Calculated properties

compound  symmetry  method  result
Cs2La2Ta3NbO14  Cmm2  HSE  unit-cell volume 1387 Å³; number of formula units Z 4
alpha-Ti  P63/mmc  OFR2  conventional cell volume 34.04 Å³; number of atoms in the cell 2
MgMnAu2  Fm-3m  GGA-PBEsol  cell volume 261.3 Å³; number of atoms in the cell 16; volume per atom 16.33 Å³
Cd8Ge  I4/mmm  HSE  conventional cell volume 396.1 Å³; number of formula units Z 2
C8H4Cr2S8P2  Cmce  rVV10  unit cell volume (Z = 4) 1914 Å³
Sr3Nb2S7  C2/m  GGA-PBEsol  volume of the conventional unit cell (Z = 2) 550.9 Å³
Al4GaPAs4  R3m  r²SCAN  volume of the conventional unit cell (hexagonal axes) 670.9 Å³; number of formula units Z 3
Cs2Xe6S  Fm-3m  r²SCAN  unit cell volume 2267 Å³; number of atoms in the cell 36